| crystal | symmetry | functional | remark | result |
|---|---|---|---|---|
| Al₃Ir₃Ti₂HfMg₃ | No. 44 | mBEEF | - | unit cell volume 364.2 Å³; number of formula units Z 2 |
| TiZnBr₆ | No. 225 | PBEsol | - | unit cell volume 1041 Å³; number of atoms in the cell 32 |
| VAg2As2 | C2/m | r2SCAN+rVV10 | - | unit cell volume (Z = 12) 998.4 Å³; volume per atom 16.64 Å³ |
| CoTl₆O₄ | No. 137 | PBE+U | - | unit cell volume (Z = 2) 598.6 Å³ |
| SnMnSr₂O₆ | No. 87 | r2SCAN | - | cell volume V 241.5 Å³; number of atoms in the cell 20 |
| A15 V₃Ge | - | TM | - | unit-cell volume (Z = 2) 105.5 Å³ |
| AuAg₂RbSe₂ | No. 12 | vdW-DF | doubtful: it relaxed to a cell whose proportions differ from the given one's by over 8% | unit cell volume 377.2 Å³; number of atoms in the cell 12; volume per atom 31.44 Å³ |
| diamond-cubic Ge | Fd-3m | r2SCAN+D4 | - | cell volume V 180.8 Å³; number of atoms in the cell 8 |
| AlInMnCrTi₄ | No. 123 | r2SCAN | - | unit cell volume (8 atoms) 124.3 Å³; volume per atom 15.54 Å³ |
| Sc3S4 | C2/m | r2SCAN | - | unit cell volume (Z = 2) 283.1 Å³ |
| SnTiRu₂ | No. 194 | r2SCAN+rVV10 | - | unit cell volume 133.4 Å³; number of atoms in the cell 8 |
| NaCl-type scandium monosulfide | - | HSEsol | - | volume of the conventional unit cell (Z = 4) 135.7 Å³ |